Simulation summary

Task: estimate the r2SCAN+rVV10 result for KCePo₂ (R3̄m, No. 166).
Answer: unit-cell volume (hexagonal axes) 480.8 Å³, number of formula units Z 3 and volume per atom 40.07 Å³

Task: estimate the PET-OMAD-S (machine-learned potential) result for Al2Si (P4/nmm).
Answer: unit-cell volume (6 atoms) 97.07 Å³

Q: What does TM give for InCuSb₂ (Cmmm, No. 65)?
A: The unit-cell volume (8 atoms) is 190.1 Å³.

Task: estimate the DFT-r2SCAN result for Sr2HfNbO6 (P4/mmm).
Answer: unit-cell volume (10 atoms) 135.7 Å³

Q: What does DFT-PBEsol give for Sn₂Ge₅Si (Fmm2, No. 42)?
A: The unit-cell volume (32 atoms) is 807.0 Å³.

Task: estimate the DFT-HSE06 result for TaNbMn (Ima2, No. 46).
Answer: unit-cell volume 190.0 Å³ and number of formula units Z 4

Q: What does DFT-PBE give for Ga₂PAs (R3̄m, No. 166)?
A: The unit-cell volume (hexagonal axes) is 225.8 Å³, the number of atoms in the cell is 12 and the volume per atom is 18.81 Å³.

Q: What does DFT-r2SCAN give for Ba₂La₂NbAs₅ (Pnma, No. 62)?
A: The unit-cell volume (Z = 4) is 1245 Å³.

Task: estimate the DFT-HSE06 result for NbMo (Fd3̄m, No. 227).
Answer: unit-cell volume 261.8 Å³ and number of atoms in the cell 16

Task: estimate the r2SCAN+rVV10 result for wurtzite AlN (P63mc).
Answer: unit-cell volume (Z = 2) 41.42 Å³

Q: What does r2SCAN+rVV10 give for TiV₆Mn₂ (C2/m, No. 12)?
A: The unit-cell volume is 229.3 Å³ and the number of atoms in the cell is 18.

Task: estimate the DFT-PBE result for LiAuS (P4₂/ncm, No. 138).
Answer: unit-cell volume 230.9 Å³ and number of formula units Z 4

Task: estimate the HSE06+D3 result for InSiSe₃ (P3̄1m, No. 162).
Answer: unit-cell volume (10 atoms) 236.1 Å³

Q: What does DFT-PBEsol give for LaPt₂B₂C (I4/mmm, No. 139)?
A: The unit-cell volume is 158.7 Å³ and the number of formula units Z is 2.

Task: estimate the DFT-PBEsol result for SrCo₂Ge₂ (I4/mmm, No. 139).
Answer: unit-cell volume (Z = 2) 168.9 Å³

Q: What does DFT-HSE06 give for melilite-type Sr₂MgGe₂O₇?
A: The unit-cell volume (Z = 2) is 357.4 Å³ and the volume per atom is 14.89 Å³.

Task: estimate the DFT-r2SCAN result for Ga₃VO₇ (R3m, No. 160).
Answer: unit-cell volume (hexagonal axes) 391.7 Å³, number of atoms in the cell 33 and volume per atom 11.87 Å³

Task: estimate the DFT-PBEsol result for LaAg3Al (I4mm).
Answer: unit-cell volume (Z = 2) 211.4 Å³

Q: What does DFT (LDA) give for Na₄Mg₂SeS₃ (Fmm2, No. 42)?
A: The unit-cell volume is 982.0 Å³ and the number of atoms in the cell is 40.

Q: What does DFT-PBE give for Rb₂Sn₂H₅Br (P4/mmm, No. 123)?
A: The unit-cell volume is 225.8 Å³, the number of atoms in the cell is 10 and the volume per atom is 22.58 Å³.

Task: estimate the DFT-r2SCAN result for YTaRu₄SnGe (P4/mmm, No. 123).
Answer: unit-cell volume 128.5 Å³ and number of atoms in the cell 8

Task: estimate the r2SCAN+D3(BJ)+SOC result for BaRh₂Sb₂ (I4/mmm, No. 139).
Answer: unit-cell volume 244.6 Å³ and number of formula units Z 2

Q: What does SevenNet-0 (machine-learned potential) give for zinc blende ScN?
A: The unit-cell volume (Z = 4) is 117.5 Å³ and the volume per atom is 14.68 Å³.

Q: What does DFT-PBEsol give for Lu₂Pd₃ZnSi₄ (P4̄m2, No. 115)?
A: The unit-cell volume is 162.7 Å³ and the number of atoms in the cell is 10.